DFT results

Within revTPSS, Mn2Ta Laves phase (remark: in its own antiferromagnetic order) is found to have a net moment of 0.0 μB/atom. Within r²SCAN+U, Cr2MnNa2O6 (C2/m, #12) is found to have a net moment of 0.3 μB/atom. In2PbTe4 (Cccm, #66) was studied in r²SCAN+rVV10, where its net moment equals 0.0 μB/atom. Within r2SCAN, Sr4In3 (C2/c) is found to have a net moment of 0.0 μB/atom.